r2SCAN+SOC run on Co₉Ta₂V (space group #123) finished: orbital moment per V atom (M ∥ c) = -0.014 Bohr magnetons, orbital magnetic moment of vanadium with spins along the a axis = -0.010 Bohr magnetons